First-principles data

- Al7GaN8 in Cm: HSE06 hybrid DFT unit cell volume (32 atoms) 336.0 Å³, volume per atom 10.50 Å³